Simulation summary

formula & space group & system & functional & result \\
\hline
CdZn3O4 & Pmn21 & electrons & HSE06 + SOC & thermopower S with 1e+18 carriers/cm³ at 900 K -451 μV K⁻¹; thermopower S with 1e+19 carriers/cm³ at 900 K -258 μV K⁻¹; thermopower S with 1e+20 carriers/cm³ at 900 K -99 μV K⁻¹ \\
ordered In₀.₁₂₅Ga₀.₈₇₅As & No. 216 & - & r²SCAN & occupation n_5s per In atom 1.0; mean energy of the filled indium 5s states measured from the valence band edge -6.00 eV; occupation n_5p per In atom 1.7; occupation n_4s per Ga atom 1.1; mean energy of the filled gallium 4s states measured from the valence band edge -6.96 eV; occupation n_4p per Ga atom 1.8 \\